First-principles data

r2SCAN predicts that the Si 2p core level of Y2IrPtSi4 (space group Amm2) (reference: silicon, in space group 227) has a binding energy below the Fermi energy of 99.07 eV, a core-level binding energy shift of 0.28 eV, an initial-state contribution to the core-level shift of 0.64 eV and a core-hole screening contribution to the binding energy shift of -0.36 eV.